DFT results

compound  space group  functional  result
Fr2Ga2Sb2O7  P-3m1  DFT (r2SCAN)  electric field gradient Vzz at Fr 11.3 ×10²¹ V/m²; asymmetry parameter of the electric field gradient at Fr 0.00; electric field gradient Vzz at Ga -2.16 ×10²¹ V/m²; asymmetry parameter of the electric field gradient at Ga 0.00; magnitude of the Ga quadrupole coupling constant 8.92 MHz; highest Ga NQR frequency 4.46 MHz
C16H10ClNO2  P-1  r²SCAN+rVV10  electric field gradient Vzz at N -6.24 ×10²¹ V/m²; asymmetry parameter of the electric field gradient at N 0.37; magnitude of the N quadrupole coupling constant 3.08 MHz; highest N NQR frequency 2.60 MHz; electric field gradient Vzz at Cl 34.4 ×10²¹ V/m²; asymmetry parameter of the electric field gradient at Cl 0.14
FeRu2Ir6  C2/m  DFT (r2SCAN)  electric field gradient Vzz at Fe -0.93 ×10²¹ V/m²; asymmetry parameter of the electric field gradient at Fe 0.56; electric field gradient Vzz at Ru 1.69 ×10²¹ V/m²; asymmetry parameter of the electric field gradient at Ru 0.95; magnitude of the Ru quadrupole coupling constant 18.8 MHz; highest Ru NQR frequency 5.00 MHz
Zn2SnSiN4  Pmn21  DFT (r2SCAN)  electric field gradient Vzz at Zn -2.18 ×10²¹ V/m²; asymmetry parameter of the electric field gradient at Zn 0.89; magnitude of the Zn quadrupole coupling constant 6.44 MHz; highest Zn NQR frequency 1.73 MHz; electric field gradient Vzz at Sn 5.39 ×10²¹ V/m²; asymmetry parameter of the electric field gradient at Sn 0.22
BaPd2Sb2  P21/m  r²SCAN+rVV10  electric field gradient Vzz at Ba 1.77 ×10²¹ V/m²; asymmetry parameter of the electric field gradient at Ba 0.15; magnitude of the Ba quadrupole coupling constant 10.1 MHz; highest Ba NQR frequency 5.06 MHz
La5Y3As8  R-3m  r²SCAN+rVV10  electric field gradient Vzz at Y 0.28 ×10²¹ V/m²; asymmetry parameter of the electric field gradient at Y 0.10
PbY2CoO6  P21/c  r²SCAN+U  electric field gradient Vzz at Pb 7.20 ×10²¹ V/m²; asymmetry parameter of the electric field gradient at Pb 1; electric field gradient Vzz at Y -10.2 ×10²¹ V/m²; asymmetry parameter of the electric field gradient at Y 0.97; electric field gradient Vzz at Co 8.75 ×10²¹ V/m²; asymmetry parameter of the electric field gradient at Co 0.87
C11H16N2O6Zn  P1  r²SCAN+rVV10  electric field gradient Vzz at Zn -2.52 ×10²¹ V/m²; asymmetry parameter of the electric field gradient at Zn 0.56; magnitude of the Zn quadrupole coupling constant 7.45 MHz; highest Zn NQR frequency 2.12 MHz
Sc4V2Al3C3  C2/c  DFT (r2SCAN)  electric field gradient Vzz at V 3.65 ×10²¹ V/m²; asymmetry parameter of the electric field gradient at V 0.70; magnitude of the V quadrupole coupling constant 4.59 MHz; highest V NQR frequency 0.932 MHz
P2O5  Fdd2  DFT (r2SCAN)  electric field gradient Vzz at P -6.43 ×10²¹ V/m²; asymmetry parameter of the electric field gradient at P 0.25
K4HgBi2  R-3m  r²SCAN+rVV10  electric field gradient Vzz at Bi 58.6 ×10²¹ V/m²; asymmetry parameter of the electric field gradient at Bi 0.00; magnitude of the Bi quadrupole coupling constant 598 MHz; highest Bi NQR frequency 99.7 MHz
MgAl2Te4  I-42m  r²SCAN+rVV10  electric field gradient Vzz at Mg -0.34 ×10²¹ V/m²; asymmetry parameter of the electric field gradient at Mg 0.00; magnitude of the Mg quadrupole coupling constant 1.65 MHz; highest Mg NQR frequency 0.494 MHz; electric field gradient Vzz at Al 0.092 ×10²¹ V/m²; asymmetry parameter of the electric field gradient at Al 0.00
C5HN9O4  P21/c  r²SCAN+rVV10  electric field gradient Vzz at H 2.17 ×10²¹ V/m²; asymmetry parameter of the electric field gradient at H 0.23; magnitude of the H quadrupole coupling constant 0.150 MHz; highest H NQR frequency 0.121 MHz
Ag2SbSe3  Cmc21  r²SCAN+rVV10  electric field gradient Vzz at Ag 5.29 ×10²¹ V/m²; asymmetry parameter of the electric field gradient at Ag 0.53; electric field gradient Vzz at Sb -12.1 ×10²¹ V/m²; asymmetry parameter of the electric field gradient at Sb 0.08; magnitude of the Sb quadrupole coupling constant 159 MHz; highest Sb NQR frequency 47.6 MHz
Np2AsN2  P-3m1  DFT (r2SCAN)  electric field gradient Vzz at As 1.41 ×10²¹ V/m²; asymmetry parameter of the electric field gradient at As 0.62; magnitude of the As quadrupole coupling constant 10.6 MHz; highest As NQR frequency 5.61 MHz; electric field gradient Vzz at N -0.12 ×10²¹ V/m²; asymmetry parameter of the electric field gradient at N 0.51
Ti9NbAl2  P4/mmm  DFT (r2SCAN)  electric field gradient Vzz at Nb -4.87 ×10²¹ V/m²; asymmetry parameter of the electric field gradient at Nb 0.00; magnitude of the Nb quadrupole coupling constant 37.7 MHz; highest Nb NQR frequency 6.28 MHz; electric field gradient Vzz at Al 0.33 ×10²¹ V/m²; asymmetry parameter of the electric field gradient at Al 0.00